formula & symmetry & method & result \\
\hline
monoclinic MnCu7Al2Si2 & P2/c & DFT-r2SCAN & unit cell volume (Z = 2) 304.1 Å³ \\
HfCr2N & Cmmm & DFT-r2SCAN & unit-cell volume 97.90 Å³; number of formula units Z 2 \\
orthorhombic K3NpO4(OH)2 & Pccn & DFT-r2SCAN & volume of the conventional unit cell 718.1 Å³; number of atoms in the cell 48 \\
rhombohedral Ta3N2 & R-3c & DFT-HSE06 & conventional cell volume (hexagonal axes, 30 atoms) 365.2 Å³; volume per atom 12.17 Å³ \\
Ag2Al2Se2TeS & P1 & MACE-MPA-0 (machine-learned potential) & unit-cell volume 207.5 Å³; number of formula units Z 1; volume per atom 25.93 Å³ \\
tetragonal Na2LaAlS4 & I-42m & DFT-r2SCAN & unit cell volume 371.0 Å³; number of atoms in the cell 16 \\
SrMg2Zn2O5 & C2/m & DFT-PBEsol & volume of the conventional unit cell (Z = 2) 225.8 Å³ \\
hexagonal RbCuSe & P63/mmc & DFT-HSE06 & conventional cell volume 159.8 Å³; number of atoms in the cell 6 \\
orthorhombic LiPaSnS4 & Imma & r²SCAN+rVV10 & conventional cell volume 723.8 Å³; number of atoms in the cell 28; volume per atom 25.85 Å³ \\
orthorhombic Ba3ZrTi2O9 & Cmmm & vdW-DF-cx & cell volume 402.4 Å³; number of formula units Z 2; volume per atom 13.41 Å³ \\
tetragonal Ta4BC & P4/mcc & DFT-PBEsol & cell volume (12 atoms) 156.7 Å³ \\
orthorhombic PbPt3S4 & Pmmm & PET-OMAD-S (machine-learned potential) & unit cell volume 167.6 Å³; number of formula units Z 1 \\
tetragonal NaLi4I5 & I4/mmm & r²SCAN+rVV10 & volume of the conventional unit cell 558.4 Å³; number of formula units Z 2; volume per atom 27.92 Å³ \\
orthorhombic Sc3As2S & Immm & PET-MAD-S 1.6 (machine-learned potential) & volume of the conventional unit cell 235.3 Å³; number of formula units Z 2; volume per atom 19.61 Å³ \\
Na2Be2PAs & P-6m2 & DFT-r2SCAN & cell volume V 106.9 Å³; number of atoms in the cell 6 \\
monoclinic Nd2Ta2O7Cl2 & C2/m & DFT-r2SCAN & volume of the unit cell 383.0 Å³; number of atoms in the cell 26 \\